First-principles data

Within hybrid DFT (HSE06), K3F2Br (Immm) (uniaxial strain ε = +4.5% along [100]) is found to have a lowest optical phonon at the zone centre (negative if imaginary) of 44.12 cm⁻¹.

C14H12MnN6O6 (P21/c) was studied in r2SCAN+rVV10, where its net moment equals 0.13 μB/atom.

Within r2SCAN + SOC, mobile electrons in GaLiAs2O7 (C2) is found to have a Seebeck coefficient at 600 K (doping 1e+18 per cm³) of -463 μV/K, a Seebeck coefficient at 600 K (doping 1e+19 per cm³) of -269 μV/K and a Seebeck coefficient at 600 K (doping 1e+20 per cm³) of -104 μV/K.

ErHo3Cs4Se8 (R-3m) was studied in r2SCAN+rVV10, where its mean electron mass equals 0.45 m_e.

A complex of H at an interstitial site and C substituting for N in hexagonal BN was studied in PBE0 (remark: C_N–H_i(-2) is lower with its parts further apart), where its transition level above valence band (0/-2) equals 5.28 eV.

SrBa2PoO6 (R-3) was studied in DFT (r2SCAN), where its mean electron mass equals 0.66 m_e.

Within DFT (r2SCAN), CuLuO3 (Pnma) (temperature: 300 K) is found to have a median free path (heat carriers) of 35 nm, a median speed (heat carriers) of 2.6 km/s and a median lifetime (heat carriers) of 13 ps.

Within DFT (r2SCAN), In3PtLa (I4mm) is found to have a unscreened plasma energy of free electrons of 4.74 eV, a least unscreened plasma energy over polarisations of 4.31 eV, a lowest plasmon of 11.73 eV, a plasmonic quality −ε1/ε2 at 633 nm of 0.12, a sunlight absorbed by an opaque piece of 41 % and a daylight through a 10 nm film of 25 %.

Within r2SCAN+rVV10, SnGaSr2Te5 (Cmc2_1) is found to have a field gradient Vzz (Ga) of -2.55 ×10²¹ V/m², a field gradient's asymmetry (Ga) of 0.82, a quadrupole coupling size (Ga) of 10.6 MHz, a highest NQR line (Ga) of 5.84 MHz, a field gradient Vzz (Sn) of -3.57 ×10²¹ V/m² and a field gradient's asymmetry (Sn) of 0.57.

C40 CrSi2 (P6_222) (uniaxial strain ε = +1% along [0001]) was studied in DFT (r2SCAN), where its lowest optical phonon at the zone centre (negative if imaginary) equals 210.2 cm⁻¹.

Pd4CaBa2Sb3 (P-4m2) was studied in r2SCAN+rVV10, where its permittivity at 633 nm (ε1) equals 0.07 and its permittivity at 633 nm (ε2) equals 11.

Within hybrid DFT (HSE06), Hg3TiO2F6 (R-3m) is found to have a calculated least direct gap of 2.69 eV, a calculated band gap with spin-orbit coupling of 2.55 eV and a calculated least direct gap with spin-orbit coupling of 2.66 eV.